Calculated properties

the 2D heterostructure WSeTe/PtSe₂ was studied in r2SCAN+rVV10, where its binding energy equals 16.37 meV/Å², its spacing equals 3.676 Å and its interface dipole equals -0.22 eV.

the 2D heterostructure MoTe₂/MoSeTe was studied in r2SCAN+rVV10, where its binding energy equals 17.13 meV/Å², its spacing equals 3.919 Å and its interface dipole equals 0.044 eV.